First-principles data

Compound	Space group	Theory	Result
KLaZr2O6	I-42m	DFT (r2SCAN)	cell volume V 277.9 Å³; number of atoms in the cell 20
TaTi2Ni6Al3	Immm	hybrid DFT (HSE06)	cell volume V (Z = 2) 304.3 Å³
Ni4Cu4AlIn5	Amm2, no. 38	DFT (r2SCAN)	cell volume V 408.1 Å³; number of atoms in the cell 28
YBiO2Se	Cmcm, no. 63	DFT (r2SCAN)	cell volume V (Z = 4) 359.8 Å³